{"compound": "Au4LaMgSn2", "space_group": "R-3m, rhombohedral", "method": "r2SCAN meta-GGA", "electric field gradient (EFG) V_zz at lanthanum nuclei [×10²¹ V/m²]": 2.52, "asymmetry parameter η of the La EFG tensor": 0.00, "La quadrupolar coupling constant C_Q (absolute value) [MHz]": 12.6, "highest ν_NQR(La) [MHz]": 2.69, "electric field gradient (EFG) V_zz at magnesium nuclei [×10²¹ V/m²]": 0.80, "asymmetry parameter η of the Mg EFG tensor": 0.00}
{"compound": "BrCaSe", "space_group": "C2/m, monoclinic", "method": "r2SCAN+rVV10", "electric field gradient (EFG) V_zz at bromine nuclei [×10²¹ V/m²]": -3.27, "asymmetry parameter η of the Br EFG tensor": 0.35, "Br quadrupolar coupling constant C_Q (absolute value) [MHz]": 24.4, "highest ν_NQR(Br) [MHz]": 12.4}
{"compound": "TiAl", "space_group": "I41/amd", "method": "r2SCAN meta-GGA", "electric field gradient (EFG) V_zz at titanium nuclei [×10²¹ V/m²]": -4.15, "asymmetry parameter η of the Ti EFG tensor": 0.00, "Ti quadrupolar coupling constant C_Q (absolute value) [MHz]": 24.8, "highest ν_NQR(Ti) [MHz]": 5.31, "electric field gradient (EFG) V_zz at aluminum nuclei [×10²¹ V/m²]": 1.83, "asymmetry parameter η of the Al EFG tensor": 0.00}
{"compound": "YSc2Mg8", "space_group": "C2/m", "method": "r2SCAN meta-GGA", "electric field gradient (EFG) V_zz at yttrium nuclei [×10²¹ V/m²]": -3.10, "asymmetry parameter η of the Y EFG tensor": 0.75, "electric field gradient (EFG) V_zz at scandium nuclei [×10²¹ V/m²]": 0.42, "asymmetry parameter η of the Sc EFG tensor": 0.72, "Sc quadrupolar coupling constant C_Q (absolute value) [MHz]": 2.23, "highest ν_NQR(Sc) [MHz]": 0.452}
{"compound": "AcCuO3Rb", "space_group": "C2/m, monoclinic", "method": "r2SCAN+U", "electric field gradient (EFG) V_zz at rubidium nuclei [×10²¹ V/m²]": -6.20, "asymmetry parameter η of the Rb EFG tensor": 0.03, "Rb quadrupolar coupling constant C_Q (absolute value) [MHz]": 20.0, "highest ν_NQR(Rb) [MHz]": 10.0, "electric field gradient (EFG) V_zz at copper nuclei [×10²¹ V/m²]": 3.24, "asymmetry parameter η of the Cu EFG tensor": 0.05}
{"compound": "CaCl6CrRb", "space_group": "P-31c, trigonal", "method": "r2SCAN+U+rVV10", "electric field gradient (EFG) V_zz at chlorine nuclei [×10²¹ V/m²]": 11.3, "asymmetry parameter η of the Cl EFG tensor": 0.37, "Cl quadrupolar coupling constant C_Q (absolute value) [MHz]": 22.4, "highest ν_NQR(Cl) [MHz]": 11.5}
{"compound": "PRuSc2", "space_group": "Amm2, orthorhombic", "method": "r2SCAN meta-GGA", "electric field gradient (EFG) V_zz at ruthenium nuclei [×10²¹ V/m²]": 5.82, "asymmetry parameter η of the Ru EFG tensor": 0.95, "Ru quadrupolar coupling constant C_Q (absolute value) [MHz]": 64.8, "highest ν_NQR(Ru) [MHz]": 17.3, "electric field gradient (EFG) V_zz at phosphorus nuclei [×10²¹ V/m²]": -2.25, "asymmetry parameter η of the P EFG tensor": 0.01}
{"compound": "Ti2TaIr3", "space_group": "Pmma", "method": "r2SCAN meta-GGA", "electric field gradient (EFG) V_zz at titanium nuclei [×10²¹ V/m²]": -1.44, "asymmetry parameter η of the Ti EFG tensor": 0.32, "Ti quadrupolar coupling constant C_Q (absolute value) [MHz]": 8.60, "highest ν_NQR(Ti) [MHz]": 1.82, "electric field gradient (EFG) V_zz at tantalum nuclei [×10²¹ V/m²]": 6.14}
{"compound": "LaRu3Ta2", "space_group": "P4/mmm, tetragonal", "method": "r2SCAN meta-GGA", "electric field gradient (EFG) V_zz at lanthanum nuclei [×10²¹ V/m²]": -26.6, "asymmetry parameter η of the La EFG tensor": 0.00, "La quadrupolar coupling constant C_Q (absolute value) [MHz]": 132, "highest ν_NQR(La) [MHz]": 28.3, "electric field gradient (EFG) V_zz at tantalum nuclei [×10²¹ V/m²]": 7.36, "asymmetry parameter η of the Ta EFG tensor": 0.00}
{"compound": "Mn3Cr4CmO12", "space_group": "Im-3, cubic", "method": "r2SCAN+U", "electric field gradient (EFG) V_zz at manganese nuclei [×10²¹ V/m²]": 9.77, "asymmetry parameter η of the Mn EFG tensor": 0.33, "Mn quadrupolar coupling constant C_Q (absolute value) [MHz]": 78.0, "highest ν_NQR(Mn) [MHz]": 22.9, "electric field gradient (EFG) V_zz at chromium nuclei [×10²¹ V/m²]": -0.84, "asymmetry parameter η of the Cr EFG tensor": 0.00}
{"compound": "AlRh2V", "space_group": "P4/mmm, tetragonal", "method": "r2SCAN meta-GGA", "electric field gradient (EFG) V_zz at aluminum nuclei [×10²¹ V/m²]": -0.57, "asymmetry parameter η of the Al EFG tensor": 0.06, "Al quadrupolar coupling constant C_Q (absolute value) [MHz]": 2.02, "highest ν_NQR(Al) [MHz]": 0.607}
{"compound": "NaInTaCl6", "space_group": "P-31c", "method": "r2SCAN+rVV10", "electric field gradient (EFG) V_zz at sodium nuclei [×10²¹ V/m²]": 0.28, "asymmetry parameter η of the Na EFG tensor": 0.25, "Na quadrupolar coupling constant C_Q (absolute value) [MHz]": 0.706, "highest ν_NQR(Na) [MHz]": 0.357, "electric field gradient (EFG) V_zz at indium nuclei [×10²¹ V/m²]": -1.25, "asymmetry parameter η of the In EFG tensor": 0.74}
{"compound": "Al4LaMg", "space_group": "P6/mmm, hexagonal", "method": "r2SCAN meta-GGA", "electric field gradient (EFG) V_zz at lanthanum nuclei [×10²¹ V/m²]": -3.75, "asymmetry parameter η of the La EFG tensor": 0.00, "La quadrupolar coupling constant C_Q (absolute value) [MHz]": 18.7, "highest ν_NQR(La) [MHz]": 4.01, "electric field gradient (EFG) V_zz at magnesium nuclei [×10²¹ V/m²]": -0.50, "asymmetry parameter η of the Mg EFG tensor": 0.00}
{"compound": "barium hexaselenodiphosphate(IV)", "space_group": "R-3, rhombohedral", "method": "r2SCAN+rVV10", "electric field gradient (EFG) V_zz at barium nuclei [×10²¹ V/m²]": 7.22, "asymmetry parameter η of the Ba EFG tensor": 0.00, "Ba quadrupolar coupling constant C_Q (absolute value) [MHz]": 41.2, "highest ν_NQR(Ba) [MHz]": 20.6, "electric field gradient (EFG) V_zz at phosphorus nuclei [×10²¹ V/m²]": -0.73, "asymmetry parameter η of the P EFG tensor": 0.00}
{"compound": "Au4InSr3", "space_group": "Immm, orthorhombic", "method": "r2SCAN meta-GGA", "electric field gradient (EFG) V_zz at indium nuclei [×10²¹ V/m²]": 15.8, "asymmetry parameter η of the In EFG tensor": 0.14, "In quadrupolar coupling constant C_Q (absolute value) [MHz]": 294, "highest ν_NQR(In) [MHz]": 49.0}
{"compound": "C13H16ClN5O3PtS", "space_group": "P-1, triclinic", "method": "r2SCAN+rVV10", "electric field gradient (EFG) V_zz at sulfur nuclei [×10²¹ V/m²]": 19.4, "asymmetry parameter η of the S EFG tensor": 0.88, "S quadrupolar coupling constant C_Q (absolute value) [MHz]": 32.5, "highest ν_NQR(S) [MHz]": 18.2, "electric field gradient (EFG) V_zz at chlorine nuclei [×10²¹ V/m²]": 18.0, "asymmetry parameter η of the Cl EFG tensor": 0.29}
{"compound": "FeMoN2", "space_group": "P63/mmc, hexagonal", "method": "r2SCAN meta-GGA", "electric field gradient (EFG) V_zz at nitrogen nuclei [×10²¹ V/m²]": -0.73, "asymmetry parameter η of the N EFG tensor": 0.00, "N quadrupolar coupling constant C_Q (absolute value) [MHz]": 0.360, "highest ν_NQR(N) [MHz]": 0.270}
{"compound": "Co2Ni4Zr", "space_group": "I4/mmm, tetragonal", "method": "r2SCAN meta-GGA", "electric field gradient (EFG) V_zz at zirconium nuclei [×10²¹ V/m²]": -0.95, "asymmetry parameter η of the Zr EFG tensor": 0.00, "Zr quadrupolar coupling constant C_Q (absolute value) [MHz]": 4.03, "highest ν_NQR(Zr) [MHz]": 1.21, "electric field gradient (EFG) V_zz at cobalt nuclei [×10²¹ V/m²]": -2.61, "asymmetry parameter η of the Co EFG tensor": 0.00}
{"compound": "AsC2V4Zn", "space_group": "P-6m2, hexagonal", "method": "r2SCAN meta-GGA", "electric field gradient (EFG) V_zz at zinc nuclei [×10²¹ V/m²]": -6.70, "asymmetry parameter η of the Zn EFG tensor": 0.00, "Zn quadrupolar coupling constant C_Q (absolute value) [MHz]": 19.8, "highest ν_NQR(Zn) [MHz]": 5.93, "electric field gradient (EFG) V_zz at carbon nuclei [×10²¹ V/m²]": 0.20, "asymmetry parameter η of the C EFG tensor": 0.00}
{"compound": "Sc4SnTe3", "space_group": "I4/mmm, tetragonal", "method": "r2SCAN+rVV10", "electric field gradient (EFG) V_zz at tin nuclei [×10²¹ V/m²]": -4.48, "asymmetry parameter η of the Sn EFG tensor": 0.00}
{"compound": "TiRhIrIn", "space_group": "I-4m2", "method": "r2SCAN meta-GGA", "electric field gradient (EFG) V_zz at titanium nuclei [×10²¹ V/m²]": -0.62, "asymmetry parameter η of the Ti EFG tensor": 0.00, "Ti quadrupolar coupling constant C_Q (absolute value) [MHz]": 3.69, "highest ν_NQR(Ti) [MHz]": 0.791, "asymmetry parameter η of the Rh EFG tensor": 0.00}
{"compound": "BaH3N3NaO6P3", "space_group": "C2/m, monoclinic", "method": "r2SCAN meta-GGA", "electric field gradient (EFG) V_zz at sodium nuclei [×10²¹ V/m²]": 1.43, "asymmetry parameter η of the Na EFG tensor": 0.41, "Na quadrupolar coupling constant C_Q (absolute value) [MHz]": 3.59, "highest ν_NQR(Na) [MHz]": 1.85, "electric field gradient (EFG) V_zz at barium nuclei [×10²¹ V/m²]": 6.05, "asymmetry parameter η of the Ba EFG tensor": 0.51}
{"compound": "FePt2Rh", "space_group": "Cmmm, orthorhombic", "method": "r2SCAN meta-GGA", "electric field gradient (EFG) V_zz at iron nuclei [×10²¹ V/m²]": -3.30, "electric field gradient (EFG) V_zz at rhodium nuclei [×10²¹ V/m²]": 1.94}
{"compound": "CaGe7Rh3", "space_group": "R-3c, rhombohedral", "method": "r2SCAN meta-GGA", "electric field gradient (EFG) V_zz at calcium nuclei [×10²¹ V/m²]": 1.16, "asymmetry parameter η of the Ca EFG tensor": 0.00, "Ca quadrupolar coupling constant C_Q (absolute value) [MHz]": 1.14, "highest ν_NQR(Ca) [MHz]": 0.245, "electric field gradient (EFG) V_zz at rhodium nuclei [×10²¹ V/m²]": -3.26, "asymmetry parameter η of the Rh EFG tensor": 0.50}
{"compound": "KAcTe2", "space_group": "P63/mmc", "method": "r2SCAN+rVV10", "electric field gradient (EFG) V_zz at tellurium nuclei [×10²¹ V/m²]": -0.028, "asymmetry parameter η of the Te EFG tensor": 0.00}
{"compound": "BaMg2Sn2Zn2", "space_group": "R-3m, rhombohedral", "method": "r2SCAN meta-GGA", "electric field gradient (EFG) V_zz at barium nuclei [×10²¹ V/m²]": -1.22, "asymmetry parameter η of the Ba EFG tensor": 0.00, "Ba quadrupolar coupling constant C_Q (absolute value) [MHz]": 6.93, "highest ν_NQR(Ba) [MHz]": 3.47, "electric field gradient (EFG) V_zz at magnesium nuclei [×10²¹ V/m²]": 0.12, "asymmetry parameter η of the Mg EFG tensor": 0.00}
{"compound": "C3Ti2W", "space_group": "C2/m, monoclinic", "method": "r2SCAN meta-GGA", "electric field gradient (EFG) V_zz at tungsten nuclei [×10²¹ V/m²]": -5.48, "asymmetry parameter η of the W EFG tensor": 0.03}
{"compound": "C2InNb4Si", "space_group": "P-6m2, hexagonal", "method": "r2SCAN meta-GGA", "electric field gradient (EFG) V_zz at carbon nuclei [×10²¹ V/m²]": -0.01}
{"compound": "Ge4IrLa2Pd3", "space_group": "P-4m2, tetragonal", "method": "r2SCAN meta-GGA", "electric field gradient (EFG) V_zz at lanthanum nuclei [×10²¹ V/m²]": -2.33, "asymmetry parameter η of the La EFG tensor": 0.68, "La quadrupolar coupling constant C_Q (absolute value) [MHz]": 11.6, "highest ν_NQR(La) [MHz]": 2.36}
{"compound": "Cs2O7PbV2", "space_group": "R-3m, rhombohedral", "method": "r2SCAN meta-GGA", "electric field gradient (EFG) V_zz at cesium nuclei [×10²¹ V/m²]": 9.83, "asymmetry parameter η of the Cs EFG tensor": 0.00, "Cs quadrupolar coupling constant C_Q (absolute value) [MHz]": 0.816, "highest ν_NQR(Cs) [MHz]": 0.175, "electric field gradient (EFG) V_zz at lead nuclei [×10²¹ V/m²]": 5.98, "asymmetry parameter η of the Pb EFG tensor": 0.00}
{"compound": "As2Ni4Sr", "space_group": "Cmmm, orthorhombic", "method": "r2SCAN meta-GGA", "electric field gradient (EFG) V_zz at strontium nuclei [×10²¹ V/m²]": -3.35, "asymmetry parameter η of the Sr EFG tensor": 0.20, "Sr quadrupolar coupling constant C_Q (absolute value) [MHz]": 24.7, "highest ν_NQR(Sr) [MHz]": 4.11, "electric field gradient (EFG) V_zz at arsenic nuclei [×10²¹ V/m²]": 6.31, "asymmetry parameter η of the As EFG tensor": 0.14}
{"compound": "Ca3CuSr", "space_group": "Pm-3m, cubic", "method": "r2SCAN meta-GGA", "electric field gradient (EFG) V_zz at strontium nuclei [×10²¹ V/m²]": 0.00, "electric field gradient (EFG) V_zz at copper nuclei [×10²¹ V/m²]": 0.00}